First-principles data

* interface between amorphous Al0.8P0.2O1.7 and Ge7Sn: r2SCAN with hybrid band edges (remark: a learned potential made the glass; this method failed its lab check) electron barrier 3.689 eV, hole barrier 4.407 eV
* TaNbNiPd in #99: r2SCAN volume 15.4 Å³/atom
* RhSbSe4 in #12, nanosheet, thickness of 3 layers: r2SCAN+D3(BJ) cleavage energy 0.40 J/m2
* LiSeSbS in #6, lattice parameters set to LiSeAsS values: WC density of states within about 0.2 eV of the Fermi level 0.021 states/eV per atom
* AlPO4 in I-4: r2SCAN (remark: without LO-TO splitting) highest zone-center phonon frequency 1118 cm-1
* YMg2SbO6 in #146: r2SCAN density 5.050 g/cm³, mean distance to the nearest neighbour 2.027 Å, lattice constant a 5.313 Å, lattice constant c 14.34 Å, mean distance from the Mg site to its 3 nearest neighbours 2.043 Å
* KGdP2O7 in #5: HSE06 calculated least direct gap 7.38 eV
* Sc4NiAu3 in P4/mmm: r2SCAN mean Bader charge (Sc) 1.61 e, mean Bader charge (Ni) -1.54 e, mean Bader charge (Au) -1.63 e